Simulation summary

formula	method	remark	result
film of Pt3Si(10-1) on Mg2NF(101)	r2SCAN+rVV10	this method failed a lab check: work of separation	ideal work of separation 1.54 J/m^2
film of Rb2Se(110) on AlInP2(112) [zincblende (110)], lattice match 4	r2SCAN+rVV10	-	ideal work of separation 0.585 J/m^2; shortest interfacial contact distance 2.37 Å; interfacial dipole energy -2.46 eV
film of TiSe2(0001) on Bi2Ru2O7(111), lattice match 2	r2SCAN+rVV10	-	ideal work of separation 0.597 J/m^2; shortest interfacial contact distance 2.83 Å; junction contact potential 1.74 eV
film of SrTiO3(110) on RbIO3(11-20)	r2SCAN+rVV10	-	ideal work of separation 0.71 J/m^2; shortest interfacial contact distance 2.10 Å; interfacial dipole energy 0.49 eV
film of PtF4(010) on InSe(0001) [P6_3/mmc]	r2SCAN+rVV10	-	ideal work of separation 0.433 J/m^2; shortest interfacial contact distance 2.65 Å
film of Ir3Si(101) on Ru(0001)	r2SCAN+rVV10	-	ideal work of separation 5.48 J/m^2; shortest interfacial contact distance 2.54 Å; junction contact potential 0.00213 eV
film of MnPt(101) on OsAs2(010)	r2SCAN+rVV10	this method failed a lab check: work of separation	ideal work of separation 2.24 J/m^2
film of WO3(001) on MgSc2S4(100)	r2SCAN+rVV10	-	ideal work of separation 1.29 J/m^2; shortest interfacial contact distance 2.02 Å; interfacial dipole energy -1.28 eV
R-3 ZnSnF6(01-12) on P42/mnm SnO2(101)	r2SCAN+rVV10	-	ideal work of separation 1.49 J/m^2; shortest interfacial contact distance 1.98 Å; interfacial dipole energy 2.08 eV
film of AgCuS(110) on NaYS2(10-14), lattice match 3	r2SCAN+rVV10	-	ideal work of separation 0.898 J/m^2; shortest interfacial contact distance 2.27 Å; interfacial dipole energy 0.969 eV
P21/m Nb2Se3(10-1) on R-3m Bi2Se3(0001)	r2SCAN+rVV10	this method failed a lab check: work of separation	ideal work of separation 0.31 J/m^2
film of Gd3GaO6(110) on TeO3(01-12)	r2SCAN+rVV10	-	ideal work of separation 1.88 J/m^2; shortest interfacial contact distance 1.95 Å; interfacial dipole energy -3.12 eV
Pnna BiNbO4(110) on Pnma SrCaSn(101)	r2SCAN+rVV10	-	ideal work of separation 2.19 J/m^2; shortest interfacial contact distance 2.18 Å; interfacial dipole energy 1.25 eV
Pnma TlF3(010) on R-3m KLuS2(10-11)	r2SCAN+rVV10	-	ideal work of separation 1.55 J/m^2; shortest interfacial contact distance 2.04 Å
film of Rb2S(111) on rhombohedral Al2O3(0001)	r2SCAN+rVV10	-	ideal work of separation 0.947 J/m^2; shortest interfacial contact distance 2.33 Å; interfacial dipole energy -2.01 eV
P-3m1 Ge2As2Te5(0001) on R-3m Bi2Te2Se(0001)	r2SCAN+rVV10	-	ideal work of separation 0.32 J/m^2; shortest interfacial contact distance 3.81 Å
film of Ta3N5(110) on BaI2(100)	r2SCAN+rVV10	-	ideal work of separation 0.56 J/m^2; shortest interfacial contact distance 2.94 Å; interfacial dipole energy 0.03 eV
film of PdGe(111) on ThO2(111)	r2SCAN+rVV10	this method failed a lab check: work of separation	ideal work of separation 0.91 J/m^2
film of HfPdSn(110) on TlSbTe2(10-14)	r2SCAN+rVV10	-	ideal work of separation 1.66 J/m^2; shortest interfacial contact distance 2.58 Å; interfacial dipole energy 0.0169 eV
Fm-3m GeTe(110) on I4/mmm Bi2O2Se(103)	r2SCAN+rVV10	-	ideal work of separation 0.581 J/m^2; shortest interfacial contact distance 1.91 Å; interfacial dipole energy 0.718 eV
film of HfTe3(001) on Mo3Si(110)	r2SCAN+rVV10	-	ideal work of separation 2.75 J/m^2; shortest interfacial contact distance 2.66 Å; junction contact potential 1.17 eV
Zn(0001)/Li3PO4(110) interface	r2SCAN+rVV10	this method failed a lab check: a work of adhesion's change between two substrates	ideal work of separation 0.40 J/m^2; work of adhesion (lesser of the work of separation and twice the metal surface energy) 0.40 J/m^2; angle of contact 108 deg
Re(0001)/WO3(010) interface	r2SCAN+rVV10	this method failed a lab check: a work of adhesion's change between two substrates	ideal work of separation 1.24 J/m^2; work of adhesion (lesser of the work of separation and twice the metal surface energy) 1.24 J/m^2; angle of contact 128 deg
Pm-3m RuAl(100) on P63/mmc MgMoN2(0001), fit 3	r2SCAN+rVV10	this method failed a lab check: work of separation	ideal work of separation 2.43 J/m^2